Calculated properties

[r2SCAN] Mg3Rh2Sn2 [R-3m], 119Sn Mössbauer spectrum: Sn isomer shift relative to CaSnO3 or SnO2 = 1.65 mm/s, tin quadrupole splitting Δ = -1.69 mm/s, tin electric field gradient (V_zz) = 20.4 ×10²¹ V/m², η_Q(Sn) = 0.00
[r²SCAN shifted to the HSE06 gap] YbYGe2O7 [C2]: principal index of refraction at λ = 589 nm with vibration direction 4° from c = 1.66, refractive index at 589 nm for light polarized along b = 1.69, n(589 nm) nearly ⊥ bc = 1.69
[r²SCAN+rVV10 with HSE06 band edges] I4/mmm Li2CN2(213)/P42/mnm TiO2(100) interface, coincidence cell 3: VBO (Li2CN2 − TiO2) = 1.31 eV, CBO (Li2CN2 − TiO2) = 2.86 eV
[r2SCAN] Ni13Co3 [Amm2]: maximum ρλ over the transport axes = 9.62 ×10⁻¹⁶ Ω m², spin polarization P of the electric current = 76 %
[the study of a defect (r²SCAN, against HSE06's band edges)] SnCdCu2SeS3 [Cm], point defect Ni_{i}: ΔH_f of the defect at E_F = E_VBM + E_g/2 in its most favorable growth limit = 1.58 eV, formation energy of the interstitial with the Fermi level at midgap, referenced to the pure element = 1.32 eV
[r²SCAN+rVV10] C15H19ClN2Pd [P-1]: 2p orbital population per C atom (occupied states) = 2.8, mean energy of the filled carbon 2p states measured from the valence band edge = -5.48 eV, 3p orbital population per Cl atom (occupied states) = 5.6, mean energy of the filled chlorine 3p states measured from the valence band edge = -2.56 eV
[r²SCAN + SOC] SnBeAg2S4 [I-4], CB electrons: Seebeck coefficient at 300 K and a carrier concentration of 1e+18 cm⁻³ = -300 uV/K, Seebeck coefficient at 300 K and a carrier concentration of 1e+19 cm⁻³ = -127 uV/K, Seebeck coefficient at 300 K and a carrier concentration of 1e+20 cm⁻³ = -35 uV/K
[r²SCAN+rVV10 shifted to the HSE06 gap] C15H14CuIN6O2 [P-1]: calculated E_onset − E_g = 0.05 eV, direct contribution to the absorption coefficient at 589 nm = 0.00 per μm, ideal solar cell efficiency for a 0.5 μm thick absorber with direct absorption only = 8.9 %